Simulation summary

| compound | space group | case | method | net magnetic moment μ [Bohr magnetons per atom] |
|---|---|---|---|---|
| β-HgS | F-43m | - | r2SCAN+rVV10 | 0.0 |
| orthorhombic Ru2Y5Te2 | Cmcm | - | r2SCAN+rVV10 | 0.0 |
| AlNbMoO7 | P21/c | - | r2SCAN+rVV10 | 0.0 |
| triclinic Al3LiK6Ge2O12 | P1 | - | r²SCAN | 0.0 |
| monoclinic MoAgBa2O6 | C2/m | - | r²SCAN | 0.0 |
| Sc2Zr3H4S2 | I4/mmm | - | r²SCAN | 0.0 |
| MnCo3Si4 | R3 | - | r²SCAN | 0.3 |
| rhombohedral ZnPdLi5 | R3m | - | r²SCAN | 0.0 |
| triclinic AgPd4Mn | P-1 | lattice parameters set to MnPd4Cu values | PBEsol | 0.0 |
| monoclinic Ti5Zn4GeO16 | Cm | - | r2SCANh | 0.0 |
| La4Sn3 | I-43d | - | HSE06 | 0.0 |
| SrMg2Ag4 | I4/mmm | - | r²SCAN | 0.0 |
| cubic Mn4VNb | F-43m | - | r²SCAN | 0.0 |
| tetragonal Ir4FeY2P3 | P-4m2 | - | r²SCAN | 0.0 |
| cubic Co5Zr | F-43m | - | WC | 1.1 |
| MgTiF6 | R-3 | - | r2SCAN+rVV10 | 0.0 |
| rhombohedral MoAgK2Br6 | R-3m | - | r2SCAN+U+rVV10 | 0.0 |
| hexagonal Pb2Cr | P6422 | - | HSE06 | 1.5 |
| monoclinic NiLiK3O4 | C2/c | - | r2SCAN+U | 0.2 |
| cubic Ir2In2O7 | Fd-3m | - | r²SCAN | 0.2 |
| orthorhombic Ti2LaO5 | Pmmn | - | r²SCAN | 0.0 |
| Ni5Cu2Al | Pbam | - | r²SCAN | 0.1 |
| orthorhombic Hg3Cs2Se4 | Ibam | - | r2SCAN+rVV10 | 0.0 |
| orthorhombic Co3Ru4Mo | Cmm2 | at 3 gigapascals | r²SCAN | 0.5 |